Task: estimate the DFT (PBEsol) result for PbSc2RuO6 (R3).
Answer: mean density of states in a window of roughly ±0.2 eV centred on E$_F$ 0.477 states/eV per atom, spin polarization near the Fermi level -98.10 % and largest on-site spin moment 1.156 μB

Q: What does DFT (PBEsol) give for GdPt$_2$Si$_2$ (P4/nmm)?
A: The mean density of states in a window of roughly ±0.2 eV centred on E$_F$ is 0.544 states/eV per atom, the spin polarization near the Fermi level is -9.25 % and the largest on-site spin moment is 6.998 μB.

Q: What does r2SCAN meta-GGA give for Ti$_4$CrN$_5$ (R$\bar{3}$m) (with the lattice vectors of Hf$_4$CrN$_5$)?
A: The mean density of states in a window of roughly ±0.2 eV centred on E$_F$ is 0.464 states/eV per atom, the spin polarization near the Fermi level is -0.35 % and the largest on-site spin moment is 2.879 μB.

Q: What does mBEEF give for Cu$_2$GaFeTe$_4$ (I$\bar{4}$)?
A: The mean density of states in a window of roughly ±0.2 eV centred on E$_F$ is 0.447 states/eV per atom, the spin polarization near the Fermi level is 16.84 % and the largest on-site spin moment is 3.155 μB.

Task: estimate the DFT-LDA result for In5NSb4 (R3m).
Answer: mean density of states in a window of roughly ±0.2 eV centred on E$_F$ 0.174 states/eV per atom

Task: estimate the r2SCAN meta-GGA result for Hf$_2$CrMn$_3$ (R$\bar{3}$m) (under uniaxial strain of +1.5% in the [1$\bar{1}$00] direction) (remark: doubtful).
Answer: mean density of states in a window of roughly ±0.2 eV centred on E$_F$ 0.642 states/eV per atom, spin polarization near the Fermi level 1.06 %, largest on-site spin moment 2.828 μB, ΔE vs. the undeformed cell 2.460 meV/atom and axial stress under uniaxial loading (tensile positive) 3.155 GPa

Task: estimate the MS-PBEl result for Ni$_2$CuAl$_2$ (P3m1).
Answer: mean density of states in a window of roughly ±0.2 eV centred on E$_F$ 0.538 states/eV per atom

Q: What does DFT (PBEsol) give for the Cu$_3$Al$_2$(10$\bar{1}$1) surface (R$\bar{3}$m) (4.7 Å slab)?
A: The mean density of states in a window of roughly ±0.2 eV centred on E$_F$ is 0.449 states/eV per atom.

Task: estimate the r2SCAN meta-GGA result for a (110) thin film of ErZn (with a thickness of about 7 Å).
Answer: mean density of states in a window of roughly ±0.2 eV centred on E$_F$ 1.861 states/eV per atom, spin polarization near the Fermi level -61.54 % and largest on-site spin moment 2.918 μB

Q: What does r2SCAN meta-GGA give for the (110) surface of Hf3SiC (Cmcm) (9.7 Å film)?
A: The mean density of states in a window of roughly ±0.2 eV centred on E$_F$ is 0.548 states/eV per atom.

Task: estimate the optB86b-vdW result for W$_2$TiSiC$_4$ (P3m1).
Answer: mean density of states in a window of roughly ±0.2 eV centred on E$_F$ 0.482 states/eV per atom

Task: estimate the HSE12s result for Ca2PdNiZn (Imm2) (+3% biaxial strain in the (001) plane).
Answer: mean density of states in a window of roughly ±0.2 eV centred on E$_F$ 0.363 states/eV per atom, ΔE vs. the undeformed cell 10.14 meV/atom and average in-plane normal stress (+ tensile, − compressive) 2.581 GPa